Calculated properties

1. Cu7Ag in Cmmm: r²SCAN elastic constant C11 233 GPa, elastic constant C12 86.5 GPa, elastic constant C13 139 GPa, elastic constant C22 232 GPa, elastic constant C23 139 GPa, elastic constant C33 181 GPa
2. SnTaMoSe6 in P3m1: LDA mean atomic volume 21.2 Å^3/atom
3. IrMn5 in Cmmm, (100) surface plane: r²SCAN work function 4.18 eV
4. Pt6Hf2C in Fm-3m: PBEsol crystal density 18.67 g/cc, nearest-neighbor distance averaged over all atoms 2.274 angstrom, a-axis length 8.181 angstrom, d_avg (Pt site to first-shell neighbours) 2.097 angstrom